Computed values

Task: estimate the r2SCAN+D4 result for C₇H₄F₂Se [No. 11].
Answer: unit cell volume (28 atoms) 380.1 Å³

Task: estimate the r2SCAN+rVV10 result for IrSbS [No. 29].
Answer: volume of the conventional unit cell 222.4 Å³ and number of atoms in the cell 12

Q: What does r2SCAN+rVV10 give for LiBa₂LuSi₂ (lithium barium lutetium silicide) [No. 49]?
A: The unit cell volume (Z = 2) is 352.7 Å³.

Task: estimate the rVV10 result for ordered InAl₀.₅Ga₀.₅O₃ [No. 8].
Answer: cell volume 255.8 Å³, number of atoms in the cell 20 and volume per atom 12.79 Å³

Task: estimate the r2SCAN+rVV10 result for Na₂CrU₂Se₆ (sodium chromium uranium selenide) [No. 12].
Answer: cell volume 577.5 Å³, number of formula units Z 2 and volume per atom 26.25 Å³

Task: estimate the r2SCAN meta-GGA result for ScCu₅ intermetallic [No. 216].
Answer: cell volume (Z = 4) 316.6 Å³

Task: estimate the r2SCAN meta-GGA result for AuIn2 [I4/mcm].
Answer: unit cell volume 266.0 Å³ and number of formula units Z 4

Q: What does DFT-LDA give for Hg₃ZnSe₂Te₂ [No. 6]?
A: The conventional cell volume is 234.3 Å³, the number of formula units Z is 1 and the volume per atom is 29.29 Å³.